First-principles data

r2SCAN+rVV10 predicts that At6 Cd1 Fr2 Sr1 (P-3m1) has a calculated energy gap of 1.9 eV.
r2SCAN+DMFT at 600 K with a fixed double counting predicts that Fe3 Mg2 N8 Si3 (P-4) (double counting: fixed, bands: r2scan, kelvin: 600) has a relative resistivity variation (assumed scattering rate 1/τ → 0.1/τ) of 33 % and a paramagnetic DMFT electronic thermal conductivity at 600 K of 0.6 W/mK.